orthorhombic CuGeIrS4 [Imma, no. 74] | DFT-r2SCAN | C44: 75.7 GPa | C55: 71.7 GPa | C66: 47.6 GPa
orthorhombic ordered Mg1.5Zn0.5Ga [Cmmm, no. 65] | DFT-r2SCAN | C11: 97.8 GPa | C12: 23.4 GPa | C13: 43.5 GPa | C22: 98.0 GPa | C23: 42.7 GPa | C33: 91.2 GPa
cubic HfBe13 [Fm-3c, no. 226] | DFT-r2SCAN | C11: 343 GPa | C12: 21.7 GPa | C44: 127 GPa
RhIr2Pt2 [C2/m] | DFT-r2SCAN | C46: -2.5 GPa
Mg2RhIn2 [Ibam] | DFT-r2SCAN (remark: elastically unstable) | C44: -4.2 GPa | C55: -25.9 GPa | C66: 6.6 GPa
tetragonal Cu2HgSiS4 [I-42m, no. 121] | DFT-r2SCAN | C11: 109 GPa | C12: 70.9 GPa | C13: 66.9 GPa | C33: 100 GPa | C44: 39.5 GPa | C66: 46.5 GPa
tetragonal ScIrGa5 [P4/mmm, no. 123] | DFT-r2SCAN | C11: 194 GPa | C12: 38.7 GPa | C13: 82.2 GPa | C33: 176 GPa | C44: 47.1 GPa | C66: 26.0 GPa
monoclinic Sr2In2Al [C2/m, no. 12] | DFT-r2SCAN | C46: 2.4 GPa
monoclinic Y6CN2S3 [C2/m, no. 12] | DFT-r2SCAN | C44: 95.4 GPa | C55: 94.9 GPa | C66: 79.2 GPa | C15: -16.6 GPa | C25: 16.9 GPa | C35: 0.5 GPa
monoclinic LuPS4 [P21/c, no. 14] | r2SCAN+rVV10 | C44: 17.3 GPa | C55: 22.2 GPa | C66: 10.0 GPa | C15: -9.0 GPa | C25: -4.8 GPa | C35: -18.0 GPa
tetragonal Au2In [I4/mmm, no. 139] | DFT-r2SCAN | C11: 97.9 GPa | C12: 78.8 GPa | C13: 95.3 GPa | C33: 242 GPa | C44: 16.1 GPa | C66: 0.9 GPa
Sc4Co3Ni [P4/mmm] | DFT-r2SCAN | C11: 189 GPa | C12: 63.2 GPa | C13: 55.3 GPa | C33: 195 GPa | C44: 62.3 GPa | C66: 70.1 GPa
monoclinic CaPdSi [P21/c, no. 14] | DFT-r2SCAN | C11: 120 GPa | C12: 23.0 GPa | C13: 53.6 GPa | C22: 97.5 GPa | C23: 65.5 GPa | C33: 122 GPa
monoclinic Hf5VN6 [C2/m, no. 12] | DFT-r2SCAN | C46: 44.5 GPa
Ni2Rh3Ir2 [P-1] | DFT-r2SCAN | C44: 161 GPa | C55: 136 GPa | C66: 135 GPa | C14: 24.2 GPa | C15: -37.3 GPa | C16: 13.8 GPa
Ti3Co4In [R-3m] | DFT-r2SCAN | C11: 298 GPa | C12: 95.6 GPa | C13: 92.9 GPa | C33: 287 GPa | C44: 91.1 GPa | C14: -9.6 GPa
CaRhIn [Pnma] | DFT-r2SCAN | C11: 105 GPa | C12: 53.0 GPa | C13: 57.0 GPa | C22: 96.8 GPa | C23: 82.2 GPa | C33: 125 GPa
C12H12BIN8Pb [P-1] | r2SCAN+rVV10 | C11: 17.0 GPa | C12: 16.3 GPa | C13: 5.1 GPa | C22: 37.1 GPa | C23: 2.3 GPa | C33: 22.4 GPa
K2U3Te4O18 [P-1] | DFT-r2SCAN | C24: -3.0 GPa | C25: -2.5 GPa | C26: 10.8 GPa | C34: -14.3 GPa | C35: -8.2 GPa | C36: -2.2 GPa
monoclinic AgBi2Se3Cl [P21/m, no. 11] | r2SCAN+rVV10 | C11: 63.4 GPa | C12: 36.9 GPa | C13: 43.3 GPa | C22: 81.2 GPa | C23: 40.1 GPa | C33: 73.6 GPa
rhombohedral BaCa2Pd9 [R-3m, no. 166] | DFT-r2SCAN | C11: 160 GPa | C12: 87.0 GPa | C13: 77.5 GPa | C33: 175 GPa | C44: 35.7 GPa | C14: 8.7 GPa
triclinic Ba5Mo2N7 [P-1, no. 2] | DFT-r2SCAN | C44: 30.8 GPa | C55: 20.9 GPa | C66: 30.9 GPa | C14: 3.8 GPa | C15: 7.2 GPa | C16: -3.3 GPa
tetragonal RbSn [I41/acd, no. 142] | DFT-r2SCAN | C11: 21.0 GPa | C12: 8.9 GPa | C13: 8.1 GPa | C33: 25.5 GPa | C44: 8.5 GPa | C66: 9.3 GPa
triclinic MgNb4VO12 [P1, no. 1] | r2SCAN+U | C11: 198 GPa | C12: 62.1 GPa | C13: 67.1 GPa | C22: 192 GPa | C23: 88.1 GPa | C33: 230 GPa
K2Cr2O7 [C2/c] | DFT-r2SCAN | C11: 47.1 GPa | C12: 11.8 GPa | C13: 14.0 GPa | C22: 43.6 GPa | C23: 12.1 GPa | C33: 50.4 GPa
triclinic C14H30N4O10 [P-1, no. 2] | r2SCAN+rVV10 | C45: 2.1 GPa | C46: 0.5 GPa | C56: 2.4 GPa
triclinic NaFe2(HPO4)(PO4) [P-1, no. 2] | r2SCAN+U | C24: 6.4 GPa | C25: -1.0 GPa | C26: 9.4 GPa | C34: 1.2 GPa | C35: -8.5 GPa | C36: 1.4 GPa
monoclinic CsRbGeS3 [C2/m, no. 12] | r2SCAN+rVV10 | C46: 0.1 GPa
tetragonal Nb5Pt4Au [P4/mmm, no. 123] | DFT-r2SCAN | C11: 422 GPa | C12: 94.7 GPa | C13: 177 GPa | C33: 376 GPa | C44: 148 GPa | C66: 52.3 GPa
tetragonal Sr8Bi4OF2 [I4/mmm, no. 139] | r2SCAN+rVV10 | C11: 83.8 GPa | C12: 26.4 GPa | C13: 19.6 GPa | C33: 91.2 GPa | C44: 21.8 GPa | C66: 37.4 GPa
triclinic C30H22N8O2 [P-1, no. 2] | r2SCAN+rVV10 | C45: 3.4 GPa | C46: 2.7 GPa | C56: 1.5 GPa
orthorhombic MgZn2O3 [Imm2, no. 44] | DFT-r2SCAN | C44: 72.1 GPa | C55: 72.7 GPa | C66: 21.0 GPa